Computed values

Boltzmann equation in r²SCAN gives Ba2Sc2O5 in Pbam an off-diagonal share of the lattice thermal conductivity at room temperature from r2SCAN Boltzmann transport of 10.80 %, a max-to-min anisotropy ratio of the phonon thermal conductivity at room temperature from r²SCAN BTE calculations of 1.24, a lattice contribution to the thermal conductivity along the least conducting axis at room temperature, calculated by solving the BTE with the r²SCAN functional of 3.85 W/m·K, a mean phonon Γ/ω at room temperature (r2SCAN BTE) of 2.46 % and an average κ$_{L}$ (r2SCAN, 300 K) of 4.19 W/m·K.
Boltzmann equation in r²SCAN predicts that cubic cadmium zinc sulfide CdZn$_{3}$S$_{4}$ in P$\bar{4}$3m has an off-diagonal share of the lattice thermal conductivity at room temperature from r2SCAN Boltzmann transport of 1.22 %, a max-to-min anisotropy ratio of the phonon thermal conductivity at room temperature from r²SCAN BTE calculations of 1.00, a lattice contribution to the thermal conductivity along the least conducting axis at room temperature, calculated by solving the BTE with the r²SCAN functional of 14.98 W/m·K, a mean phonon Γ/ω at room temperature (r2SCAN BTE) of 1.48 % and an average κ$_{L}$ (r2SCAN, 300 K) of 14.98 W/m·K.